First-principles data

With PET-OMat-S+D3(BJ) (machine-learned potential), we obtain for BiSb$_3$S$_4$Br$_4$ (#6) a volume of the unit cell (Z = 1) of 315.9 Å³ and a volume per atom of 26.33 Å³.
With r2SCAN, we obtain for Mg$_6$PtAg$_3$ (#11) a volume of the unit cell (Z = 2) of 360.8 Å³ and a volume per atom of 18.04 Å³.
With PBEsol, we obtain for Pd$_2$Ni$_6$GeSi$_7$ (#6) a volume of the unit cell of 203.1 Å³ and a number of formula units Z of 1.
With PBEsol, we obtain for Mg2Zr2CoPdIn2 (P-4m2) a volume of the unit cell (Z = 1) of 145.5 Å³.
Calculations on CrMoO$_6$ (#123) with PBEsol yield a volume of the unit cell (8 atoms) of 101.1 Å³.
Calculations on In$_3$GaO$_6$ (#146) with PBEsol+D3(BJ) yield a volume of the unit cell (hexagonal axes) of 358.1 Å³ and a number of formula units Z of 3.
Calculations on TaV$_2$N (#12) with PBEsol yield a volume of the unit cell (8 atoms) of 96.96 Å³ and a volume per atom of 12.12 Å³.
Calculations on Mg$_2$Ni (#225) with EAM (force field) yield a volume of the unit cell (Z = 4) of 265.8 Å³.
With r2SCAN, we obtain for Li3Mo2N4 (R-3m) a volume of the unit cell (hexagonal axes, 27 atoms) of 245.4 Å³.
With PBEsol, we obtain for Ti2Cu3Ga (Cmmm) a volume of the unit cell of 163.5 Å³ and a number of atoms in the cell of 12.
Calculations on BaLaNiNbO6 (P1) with r²SCAN+U yield a volume of the unit cell (10 atoms) of 130.3 Å³ and a volume per atom of 13.03 Å³.
With r2SCAN, we obtain for Ti$_5$Pd$_2$NiSi$_8$ (#6) a volume of the unit cell (Z = 1) of 229.7 Å³ and a volume per atom of 14.36 Å³.
With optPBE-vdW, we obtain for Ca$_2$Al$_2$Se$_5$ (#164) a volume of the unit cell (Z = 1) of 241.4 Å³.
Calculations on IrMoO$_4$ (#65) with PBE (remark: not the ground state) yield a volume of the unit cell (12 atoms) of 134.2 Å³.
With HISS, we obtain for Ga3BNAs3 (Pmm2) a volume of the unit cell of 134.8 Å³ and a number of atoms in the cell of 8.
With PET-OMat-S (machine-learned potential), we obtain for ordered Pd$_3$Te$_{0.5}$Se$_{1.5}$ (#146) a volume of the unit cell (hexagonal axes, 30 atoms) of 599.7 Å³ and a volume per atom of 19.99 Å³.
With HSEsol, we obtain for PbZn15Be16Se32 (I-4) a volume of the unit cell of 2519 Å³ and a number of atoms in the cell of 128.
Calculations on NiAl$_3$ (#47) with r2SCAN yield a volume of the unit cell (Z = 1) of 54.98 Å³.
With PET-MAD-S 1.6 (machine-learned potential), we obtain for Nb$_4$RhCu (#65) a volume of the unit cell of 197.8 Å³ and a number of atoms in the cell of 12.
Calculations on C14 MoFe$_2$ with r2SCAN yield a volume of the unit cell of 156.5 Å³ and a number of atoms in the cell of 12.
With PET-MAD-S 1.6 (machine-learned potential), we obtain for rock-salt SrS (#225) a volume of the unit cell of 221.2 Å³, a number of formula units Z of 4 and a volume per atom of 27.65 Å³.
With HSEsol, we obtain for NaTlSe$_2$ (#166) a volume of the unit cell (hexagonal axes) of 294.2 Å³ and a number of formula units Z of 3.
Calculations on Ag$_2$ScO$_2$ (#164) with r2SCAN yield a volume of the unit cell of 73.35 Å³, a number of atoms in the cell of 5 and a volume per atom of 14.67 Å³.
With r2SCAN, we obtain for Ge$_5$C (#119) a volume of the unit cell (12 atoms) of 226.6 Å³.